Calculated properties

Compound, Symmetry, Functional, Result
TaTiSi2, R-3m, PET-OMat-S (machine-learned potential), "unit cell volume (hexagonal axes, Z = 3) 201.2 Å³"
GaB2N3, Imm2, r2SCAN, cell volume V (12 atoms) 89.52 Å³
NaBe4Sb3, R-3m, PET-OMat-S (machine-learned potential), "unit cell volume (hexagonal axes, Z = 3) 491.3 Å³; volume per atom 20.47 Å³"
Pd2AgAl, P4/mmm, PBEsol, unit cell volume (Z = 1) 58.98 Å³
InGa3PSb3, R3m, OFR2, unit cell volume (hexagonal axes) 658.2 Å³; number of atoms in the cell 24
PdNiSn, P4/nmm, BEEF-vdW, conventional cell volume 100.4 Å³; number of formula units Z 2
VSnGe, P3212, PET-OMat-S (machine-learned potential), unit-cell volume 155.4 Å³; number of formula units Z 3
SbPbF7, P-1, rVV10, unit cell volume 255.2 Å³; number of atoms in the cell 18
RhTeCl, P2/m, r²SCAN+rVV10, volume of the unit cell 141.8 Å³; number of formula units Z 2
Ba9SrTi10O30, P4, r²SCAN+D3, volume of the unit cell 635.0 Å³; number of atoms in the cell 50
ZnTi4N3, Cmcm, r2SCAN, cell volume V (32 atoms) 353.3 Å³
Cs3OI, Pm-3m, TM, cell volume V (Z = 1) 197.4 Å³
TlCaHfF7, Cmcm, r2SCAN, unit cell volume (Z = 4) 649.2 Å³; volume per atom 16.23 Å³
KCdSb, P4/nmm, PET-OMat-S (machine-learned potential), unit cell volume (6 atoms) 199.9 Å³
Hg2AsBr, R3m, LDA, volume of the conventional unit cell (hexagonal axes) 359.8 Å³; number of atoms in the cell 12
Hf3TiSe8, C2/m, vdW-DF-cx, unit cell volume 569.2 Å³; number of formula units Z 2; volume per atom 23.72 Å³